DFT results

r2SCAN run on Y2RuAu (P4/mmm) finished: cell volume V = 84.88 Å³, number of atoms in the cell = 4
PET-MAD-S 1.6 (machine-learned potential) run on Sr₂TeBr₂ (P3̄m1) finished: cell volume V = 183.4 Å³, number of atoms in the cell = 5